compound  space group  case  theory  result
Mn₃Nb₁₂W  Fm3̄  double counting: fixed, bands: r2scan, kelvin: 600  r2SCAN+DMFT at 600 K with a fixed double counting  relative DMFT spectral weight of the magnetic ions at the poorer gap edge (taken as 0 for no gap or a gap set by a wide band) 0.00 %
CdCsIn₃  I4mm  -  r2SCAN+rVV10  atomic volume 31.1 Å^3/atom